Simulation summary

* Fm-3m Rb2S(111) on Fm-3m RbCl(100): r2SCAN+rVV10 with HSE06 band edges valence band discontinuity ΔEv (positive if higher in Rb2S) 2.69 eV, conduction band discontinuity ΔEc (positive if higher in Rb2S) -0.645 eV
* P-4m2 AlInP2(112) [zincblende (110)] on I-42d CuInSe2(110), fit 2: r2SCAN+rVV10 (remark: not checked against measurements) valence band discontinuity ΔEv (positive if higher in AlInP2) -0.72 eV, conduction band discontinuity ΔEc (positive if higher in AlInP2) 1.07 eV